{"formula": "CaCoNiSi2", "sg": "P42/mmc", "xc": "r2SCAN", "conventional cell volume [Å³]": 149.0, "number of formula units Z": 2, "volume per atom [Å³]": 14.90}
{"formula": "NbWTe4", "sg": "P-6m2, No. 187", "xc": "rev-vdW-DF2", "conventional cell volume (6 atoms) [Å³]": 156.0}